DFT results

| Crystal | Symmetry | Theory | V/N [Å³ per atom] |
|---|---|---|---|
| Li2HgSiSSe3 | Cm | GGA-PBEsol | 22.9 |
| Cr2Al9 | P2_1/c, monoclinic | SevenNet-0 (machine-learned potential) | 15.4 |